DFT-r2SCAN run on cristobalite-type BPO4 (space group I-4), neutral P vacancy, P-rich finished: unrelaxed E_form = 16.24 eV, change in total magnetic moment = 1 μ_B
DFT-r2SCAN run on Ba2NiP3 (space group P21/c) finished: 5d-projected local density of states at the Fermi level per eV per barium atom = 0.30, 3d-projected local density of states at the Fermi level per eV per nickel atom = 0.84, 3p-projected local density of states at the Fermi level per eV per phosphorus atom = 0.41
DFT-HSE06 run on Ba7Ir2O13 (space group P-1) finished: computed minimum direct energy gap = 2.12 eV
DFT-r2SCAN run on CaSn(PO4)2 (space group P-3) finished: energy above hull (E_hull) = 64 meV per atom, E_coh per atom = 5.39 eV atom⁻¹, D_calc = 3.96 g/cm^3, formation energy with SOC = -2.487 eV atom⁻¹
DFT-HSE06 run on Y6CS5 (space group C2/m) finished: computed bandgap = 0.00 eV
MACE-MPA-0 (machine-learned potential) run on Sc₂HfCu (space group No. 123), uniaxial strain ∥ [001]: -1% finished: average volume per atom = 19.9 Å³ per atom
PBEsol+D3 run on LiAg₃I₄ (space group No. 121) (remark: without LO-TO splitting) finished: ω_max(Γ) = 320 cm⁻¹
rVV10 run on PdSe₂Cl₆ (space group No. 2), pressure: 4 GPa (remark: without LO-TO splitting) finished: ω_max(Γ) = 377 cm⁻¹